Calculated properties

- Hf2TiO6 (Pbcn), ion: O, by: vacancy, directions: 3: r²SCAN (on a learned potential's structures, which DFT didn't relax again where its forces were small, with any size correction from that potential's own relaxations) (remark: here with no correction for the supercell's size) 3D O vacancy migration barrier 0.94 eV